{"formula": "Pnnm PtGe2(010) on R3m InGaZnO4(11-20)", "xc": "r2SCAN+rVV10", "shortest distance across [Å]": 1.85, "interface dipole [eV]": 0.53}
{"formula": "Ag2Al2STeSe2", "sg": "C2", "xc": "PET-OMAD-S (machine-learned potential)", "volume [Å³/atom]": 24}
{"formula": "CsNbB2O6", "sg": "Pmn21", "xc": "HSE06", "energy of formation [eV/atom]": -2.6}
{"formula": "La0.53Al0.31Ti0.16O1.58 glass", "xc": "r2SCAN+rVV10", "remark": "a learned potential made the glass", "density [g/cm³]": 5.110, "Young's modulus [GPa]": 84.311, "mean coordination of the cations": 5.825, "mean bond length [Å]": 2.257, "formation energy [eV/atom]": -3.541}